DFT results

Crystal; Space group; Theory; Result
S28Ti15; P-1; r2SCAN+rVV10; "unit-cell volume 809.3 Å³; number of formula units Z 1; volume per atom 18.82 Å³"
La2Ni3Si6; Cmmm; r²SCAN; "unit-cell volume (Z = 2) 363.7 Å³; volume per atom 16.53 Å³"
chalcopyrite zinc tin nitride; -; ωB97X; unit-cell volume (16 atoms) 217.4 Å³
Al4CoHf2; Cm; PET-OMat-S (machine-learned potential); "unit-cell volume 234.2 Å³; number of atoms in the cell 14; volume per atom 16.73 Å³"
AlAs2B; C2/m; rev-vdW-DF2; "unit-cell volume 295.0 Å³; number of formula units Z 4"
double perovskite CrO6Sr2W; -; r²SCAN; unit-cell volume (40 atoms) 480.0 Å³
SnSi9; I-4; GFN1-xTB (tight binding); "unit-cell volume 454.0 Å³; number of formula units Z 2; volume per atom 22.70 Å³"
Ir2LaTaTi; I-4m2; r²SCAN; "unit-cell volume (Z = 2) 206.2 Å³; volume per atom 20.62 Å³"
F4N2V; P2/m; r2SCAN+U+rVV10; "unit-cell volume 104.0 Å³; number of atoms in the cell 7"
Fe3SiZr2; P63/mmc; MACE-MPA-0 (machine-learned potential); "unit-cell volume 172.4 Å³; number of atoms in the cell 12; volume per atom 14.37 Å³"
bismuth thiophosphate; Ibca; OFR2; unit-cell volume (Z = 16) 2275 Å³
InN6Sc2Y3; C2/m; r2SCAN+D3(BJ)-ATM; unit-cell volume (Z = 2) 316.8 Å³
Rb2S4SbSc; P2/m; GGA-PBEsol; "unit-cell volume 201.3 Å³; number of formula units Z 1; volume per atom 25.16 Å³"
B2Ir2La; Fddd; SCAN; unit-cell volume (Z = 8) 604.4 Å³
Zr2NbRh; P4/mmm; r2SCAN+SOC; "unit-cell volume 75.61 Å³; number of formula units Z 1"
BrInO4P2; P4/mmm; r²SCAN; "unit-cell volume 104.7 Å³; number of formula units Z 1; volume per atom 13.09 Å³"